With r2SCAN with HSE06 band edges, we obtain for substitutional nitrogen on the sulfur site (N_S) in ZnCu2GeSe2S2 (space group Pmn2_1, no. 31) (site 2a: 0 0.34 0.11) a transition level above valence band (0/-1) of 0.10 eV and a transition level below conduction band (0/-1) of 1.36 eV.
Calculations on LiBC4P4 (space group P-43m, no. 215) with DFT-PBEsol yield a static dielectric constant of 3.9.
Calculations on Al2Cu2PtCoZr2 (space group P-4m2, no. 115) with vdW-DF-C09 yield a density of states within about 0.4 eV of the Fermi level of 0.594 states/eV per atom.
With r2SCAN+SOC, we obtain for holes in AgLaOTe (space group P4/nmm, no. 129) a Seebeck coefficient at 900 K (doping 1e+18 per cm³) of 608 μV/K, a Seebeck coefficient at 900 K (doping 1e+19 per cm³) of 411 μV/K, a Seebeck coefficient at 900 K (doping 1e+20 per cm³) of 229 μV/K and a Seebeck coefficient at 900 K (doping 1e+21 per cm³) of 98 μV/K.